Task: estimate the QSGW with the vertex result for Ag2HgGeTe2Se2 (C2).
Answer: quasiparticle band gap from QSGW including vertex corrections 0.55 eV and minimum direct band gap from QSGW with vertex corrections 0.55 eV